Calculated properties

r2SCAN+U shifted to the HSE06 gap predicts that CaFe2(PO4)2 (C2/c) has an energy at which direct absorption first reaches 1 per micrometre of 4.28 eV, a calculated absorption threshold measured from the band-gap energy of 0.45 eV, an energy at which direct absorption first reaches 10 per micrometre of 6.35 eV, an α<sub>direct</sub> at λ = 589 nm of 0.00 per μm and a photovoltaic efficiency limit of a 0.5 μm film from direct optical transitions of 0.0 %.

HSE gives TlCoMnSe<sub>3</sub> (P2<sub>1</sub>/m) a calculated minimum direct band gap of 1.05 eV.

r²SCAN gives ScHfRuRh (P4mm) a V<sub>zz</sub>(Rh) of -4.29 ×10²¹ V/m² and an asymmetry parameter η of the Rh EFG tensor of 0.00.

r2SCANh gives Ni2Si (Pnma) a modulus of elasticity in shear (isotropic) of 67.8 GPa, a tensile modulus (isotropic) of 183 GPa, a Poisson's ratio of a randomly oriented polycrystal of 0.352, an elastic tensor component C<sub>11</sub> of 192 GPa, an elastic tensor component C<sub>12</sub> of 193 GPa and an elastic tensor component C<sub>13</sub> of 164 GPa. As measured, it has a Young's modulus of 160.88 GPa.

HSE predicts that the Cs<sub>2</sub>In<sub>2</sub>(Te<sub>4</sub>O<sub>10</sub>)(TeO<sub>3</sub>)<sub>2</sub> (012) surface (P-1) (outermost layer O, subsurface a half layer of Te and Cs, from the bulk band edges) has a surface electron affinity (EA) of 2.3 eV.

the study of a defect (r2SCAN+rVV10, along one configuration coordinate) gives a vanadium-on-Ge substitution in Ag<sub>2</sub>ZnGeTe<sub>4</sub> (I-4) a defect emission linewidth (FWHM) at room temperature of 0.17 eV.

r²SCAN predicts that the 57Fe Mössbauer spectrum of WFeSi (F-43m) has a δ<sub>IS</sub> (Fe, rel. to α-Fe) of -0.39 mm/s and a Fe quadrupole splitting of 0.00 mm/s.

r2SCAN+U predicts that Ca2CoF6 (P21/c) has a T<sub>CW</sub> of 0.22 K.

r²SCAN gives PtSc<sub>6</sub>O<sub>12</sub> (R-3) a cell volume per atom of 11 Å3/atom.

r2SCAN and r2SCAN+rVV10 gives CaLaAsS (R3m) a static dielectric constant ε<sub>0</sub> of 20.

r²SCAN gives CaLaIn<sub>2</sub> (P4/mmm) a plasma frequency of 4.07 eV, an rms electron group velocity at E<sub>F</sub> of 6.04 ×10⁵ m/s, a ρ<sub>0</sub> × λ of 18.9 ×10⁻¹⁶ Ω m², a smallest principal plasma frequency of 3.73 eV, a maximum plasma frequency of 4.67 eV and a resistivity–mean free path product along the best axis of 14.4 ×10⁻¹⁶ Ω m².

r2SCAN+rVV10 gives K<sub>2</sub>TlRhBr<sub>6</sub> (R-3) an in-plane electron effective mass m*<sub>ab</sub> of 0.51 mₑ and an electron effective mass along [001] of 0.93 mₑ.

r²SCAN gives LaPu<sub>2</sub>N<sub>4</sub> (Cmc2<sub>1</sub>) a D<sub>calc</sub> of 10.5 g/cc.

r2SCAN + SOC predicts that electron transport in Sb<sub>2</sub>TeS<sub>2</sub> (R3m) (remark: The undoped crystal's own electrons and holes change the coefficient by 10 μV/K or more up to 10¹⁸ per cm³ at 600 K and up to 10¹⁹ at 900 K, and the second set's often at heavier doping and lower temperature too. Those values, of which some even have their sign reversed, hang on the gap, and on giving electrons and holes the same relaxation time. r2SCAN usually makes a gap too narrow. HSE06 gives these bands a gap of 0.70 eV) has a peak thermoelectric power factor per relaxation time at room temperature of 7.2 ×10¹⁰ W/(m K² s), a peak thermoelectric power factor per relaxation time at 600 K of 27 ×10¹⁰ W/(m K² s) and a peak thermoelectric power factor per relaxation time at 900 K of 49 ×10¹⁰ W/(m K² s).

GGA-PBEsol gives HgAl<sub>2</sub>Po<sub>4</sub> (I-4) a ΔH<sub>f</sub> of -0.1 eV/atom.

GGA-PBEsol gives V<sub>4</sub>GaSi (P4/mmm) a bulk modulus B<sub>0</sub> of 189 GPa.